Compound, Space group, Theory, Result
monoclinic Ag3IBr6, "P21, #4", r2SCAN+rVV10, unit cell volume (Z = 2) 612.4 Å³
trigonal BaZn2(PO4)2, "P321, #150", r2SCAN, unit cell volume (Z = 1) 197.5 Å³
ReB2-type MnB2, -, r2SCAN, unit cell volume (Z = 2) 46.14 Å³
monoclinic C7H4I2Se, "P21/m, #11", PET-MAD-S 1.6+D3(BJ) (machine-learned potential), unit cell volume (Z = 2) 444.7 Å³; volume per atom 15.88 Å³